Simulation summary

formula & symmetry & functional & remark & formation energy from the elements [eV/atom] \\
\hline
Ca2NiH6 & Fm-3m & r²SCAN & - & -0.52 \\
Co$_2$MgY$_2$ & Cmmm, No. 65 & r²SCAN & - & -0.12 \\
Cu$_4$La$_2$GeSb$_3$ & P-4m2, No. 115 & SevenNet-0 (machine-learned potential) & - & -0.58 \\
Bi3PS2 & Immm & r²SCAN & - & -0.06 \\
Mn$_2$Ho & Fd-3m, No. 227 & r²SCAN & - & -0.11 \\
Fe3GaO6 & Ia-3 & r2SCAN+U & - & -1.78 \\
Rb$_4$OF$_2$ & Pbam, No. 55 & r2SCAN+rVV10 & - & -2.13 \\
Sn$_3$ZrS$_7$Se & P3m1, No. 156 & TPSS & doubtful: it includes the strain energy of another functional's geometry & -0.70 \\
AlPtTa$_2$ & P4mm, No. 99 & r²SCAN & - & -0.53 \\
GaTi$_3$ & Pmmn, No. 59 & r²SCAN & - & -0.34 \\
PbGe3O8 & P2/m & r²SCAN & - & -1.52 \\
AlOs$_2$Ho$_2$ & Immm, No. 71 & r²SCAN & - & -0.48 \\
wurtzite BAs & P6$_3$mc, No. 186 & HSE06+D3 & - & -0.13 \\
Al$_3$Nb$_4$ & P6/mmm, No. 191 & PET-MAD-S 1.6 (machine-learned potential) & - & -0.36 \\
CoCrZrO5 & P-1 & r2SCAN+U & - & -2.53 \\
Ga3TiO6 & C2 & r2SCAN+U & - & -2.38 \\